First-principles data

| Crystal | Space group | Method | Net moment per formula unit [μB] |
|---|---|---|---|
| trigonal NaCoRuCl6 | #149 | r2SCAN+U+rVV10 | 0.00 |